Simulation summary

formula, space group, method, remark, result
TaPd, #129, r2SCAN, -, elongation ratio of the Wulff shape 1; ECS flatness 1.16; area fraction of the dominant facet family in the Wulff shape 25 %; Wulff-averaged surface energy 2.34 J m⁻²; energy of formation for a particle 5 nanometres in size -0.072 eV atom⁻¹; equilibrium crystal shape (ECS) sphericity Ψ 0.95
La2HfO5, #62, r2SCAN, -, elongation ratio of the Wulff shape 1.1; ECS flatness 1.07; area fraction of the dominant facet family in the Wulff shape 46 %; Wulff-averaged surface energy 0.934 J m⁻²; energy of formation for a particle 5 nanometres in size -3.638 eV atom⁻¹; equilibrium crystal shape (ECS) sphericity Ψ 0.89
Li3Au, Fm-3m, r²SCAN+rVV10, with most of the surface rearranged, elongation ratio of the Wulff shape 1; ECS flatness 1; Wulff-averaged surface energy 0.759 J m⁻²; energy of formation for a particle 5 nanometres in size -0.265 eV atom⁻¹; equilibrium crystal shape (ECS) sphericity Ψ 0.98
Hf2Te, P63/mmc, r2SCAN, with most of the surface rearranged, elongation ratio of the Wulff shape 1; ECS flatness 1.03; area fraction of the dominant facet family in the Wulff shape 34 %; Wulff-averaged surface energy 1.189 J m⁻²; energy of formation for a particle 5 nanometres in size -0.275 eV atom⁻¹; equilibrium crystal shape (ECS) sphericity Ψ 0.95